Computed values

crystal & symmetry & theory & computed direct band gap [eV] & bandgap calculated with spin–orbit coupling (SOC) [eV] & computed smallest same-k valence-to-conduction gap with SOC [eV] \\
\hline
Cu2HgCl4 & P-42m & HSE06 & 1.48 & 1.45 & 1.45 \\